- Ge5Si2 (space group R3m): SevenNet-l3i5 (machine-learned potential) cell volume (hexagonal axes) 951.7 Å³, number of formula units Z 6
- InGaS2Se (space group Cmc21): HSE06+D3(BJ) cell volume V 448.5 Å³, number of formula units Z 4, volume per atom 22.42 Å³
- Lu3Tl5 (space group Cmcm): r2SCAN unit cell volume 816.6 Å³, number of atoms in the cell 32
- HfGe3O8 (space group Pm): PBE conventional cell volume 177.1 Å³, number of atoms in the cell 12, volume per atom 14.76 Å³